We ran r2SCAN on Tb4Fe2O9 (P21/c) (temperature: 300) and found that its relative weight of four-phonon processes in the scattering of heat-conducting phonons at 300 K (r2SCAN Boltzmann transport) is 11.0 % and its thermal-conductivity-weighted median phonon mean free path at 300 K from r2SCAN BTE calculations is 34.6 nm. We ran r2SCAN+rVV10 on MnPo (F-43m) (temperature: 300) and found that its relative weight of four-phonon processes in the scattering of heat-conducting phonons at 300 K (r2SCAN Boltzmann transport) is 52.0 % and its thermal-conductivity-weighted median phonon mean free path at 300 K from r2SCAN BTE calculations is 205.6 nm.